DFT results

At the DFT (r2SCAN) level, the (010) surface of BaScCuSe3 in P21/m (6.0 Å film) shows a surface electron affinity of 3.37 eV.
According to hybrid DFT (HSE06), LaAsS₃ (010) in Pna2₁ (top layer S, then 2 S, from the bulk band edges) has a surface electron affinity of 4.24 eV.
At the DFT (r2SCAN) level, the (100) surface of Rb2GeBr2I2 in I4/mmm (13.6 Å film) shows a surface electron affinity of 3.57 eV.
At the DFT (r2SCAN) level, CsV₃O₆(SeO₃)₂ (10-10) in P6₃ (top layer 2 O, then O, from the bulk band edges) shows a surface electron affinity of 4.60 eV.
At the DFT (r2SCAN) level, the (110) surface of InGa2N3 in Cmc21 (ending in InGaN over N, from the bulk band edges) shows a surface electron affinity of 4.19 eV.
According to hybrid DFT (HSE06), monoclinic MnV₂O₆ (10-1) (top layer O, then O and VO, from the bulk band edges) has a surface electron affinity of 4.74 eV.
According to r²SCAN+rVV10, In₄AsP₃ (100) in P-43m (top layer half a plane of P, then 2 In, from the bulk band edges) has a surface electron affinity of 4.58 eV.
According to r²SCAN+rVV10, Ga₂Al₂BAs₅ (11-20) in R3m (7.8 Å film) has a surface electron affinity of 4.18 eV.
According to hybrid DFT (HSE06), the (010) surface of Cd3Te2Se in Cc (ending in Cd2TeSe over Cd, from the bulk band edges) has a surface electron affinity of 4.39 eV.
According to hybrid DFT (HSE06), the (101) surface of BaCdSbF in P4/nmm (ending in Ba over CdF, from the bulk band edges) has a surface electron affinity of 1.92 eV.
At the TASK level, a sheet of Mo₂SSe₂Te (remark: doubtful) shows an electron affinity of 3.83 eV.
At the HSE12s level, a (100) slab of rubidium potassium calcium hydride RbKCaH₄ in I4mm (11.0 Å film) shows a surface electron affinity of 0.73 eV.